First-principles data

Ca4BiSbS in I4mm
functional: DFT-HSE06
theoretical band gap: 1.38 eV

Mg2Zn3S4Se in R3m, on the lattice of Mg2Cd3S4Se
functional: rev-vdW-DF2+U
theoretical band gap: 1.31 eV

RbSc2PS2 in #164
functional: DFT-HSE06
theoretical band gap: 1.08 eV

chalcopyrite zinc germanium arsenide in #122
functional: WC
remark: doubtful: the gap is so narrow that the bands may be crossed or inverted
theoretical band gap: 0.10 eV
lab value: band gap = 1.15 eV (chalcopyrite, at Γ)

Na2Mg2P3O9N in #198
functional: DFT-HSE06
theoretical band gap: 7.08 eV

Ba2SrNBi in #123
functional: B1WC
theoretical band gap: 0.36 eV

SrCdTl2 in Fm-3m
functional: DFT-HSE06
theoretical band gap: 0.00 eV

CaAu2O4 in #88
functional: DFT-HSE06
theoretical band gap: 3.35 eV

Na3Ga(PO4)2 in #2
functional: DFT-HSE06
theoretical band gap: 6.21 eV

Ca4PAsI2 in P2/m
functional: HISS+SOC
theoretical band gap: 2.52 eV

MnBrCl in #12
functional: DFT-HSE06
theoretical band gap: 4.49 eV

Bi2ZnPtO6 in #14
functional: DFT-HSE06
theoretical band gap: 2.41 eV

ordered Sr0.5Ca0.5Cl2 in #123
functional: PBEsol+D3
theoretical band gap: 4.84 eV

strontium phosphide (Sr3P2) in #164, (10-10) facet, thickness t = 13.2 Å
functional: HISS+SOC
theoretical band gap: 0.54 eV

GaAlSb2 in I-42d
functional: DFT-HSE06
theoretical band gap: 1.42 eV

C4H7O4N7 in #2
functional: DFT-HSE06
theoretical band gap: 2.82 eV

HfMoS3Te in #156, at 3 GPa
functional: DFT-r2SCAN
theoretical band gap: 0.00 eV

In2Al2PAs3 in #156
functional: DFT-r2SCAN
theoretical band gap: 1.02 eV

PdRhSe3 in #148, (10-10) facet, thickness t = 5.5 Å
functional: DFT-PBEsol
theoretical band gap: 0.00 eV

Ge3S2Te4 in #156, under biaxial strain of +1% in the (0001) plane
functional: DFT-HSE06
theoretical band gap: 0.00 eV

EuCr(PO4)2 in #15
functional: r²SCAN+U
theoretical band gap: 0.00 eV

C8H10KNO6S in #2
functional: r²SCAN+rVV10
theoretical band gap: 3.86 eV

Ti4Al2ON in #164
functional: DFT-r2SCAN
theoretical band gap: 0.00 eV

HfTi2Ta2N5 in #166
functional: AM05+SOC
theoretical band gap: 0.00 eV

Zr4AgZn3 in #123
functional: DFT-PBEsol
theoretical band gap: 0.00 eV

NaInS2 in #164
functional: DFT-HSE06
theoretical band gap: 2.98 eV
lab value: NaInS2 (R-3m): band gap = 2.3 eV

RuIr in #141
functional: DFT-r2SCAN
theoretical band gap: 0.00 eV

magnesium metal (Mg) in #166
functional: DFT-r2SCAN
theoretical band gap: 0.00 eV
lab value: Mg (phase not stated): band gap = 0 eV (a metal, no gap)

KInF2Cl2 in #123
functional: DFT-HSE06
theoretical band gap: 4.77 eV

CrMnAl2 in #99, (110) facet, thickness t = 10.2 Å
functional: DFT-HSE06
theoretical band gap: 0.00 eV

Pb6CdSe7 in #139, under biaxial strain of +1% in the (110) plane
functional: GW (G0W0@r²SCAN)
remark: doubtful: the step to a band edge, which was taken from another method's bands, may not hold here
theoretical band gap: 0.95 eV

La2PtGa in #11, (100) facet, thickness t = 11.4 Å
functional: DFT-HSE06
theoretical band gap: 0.00 eV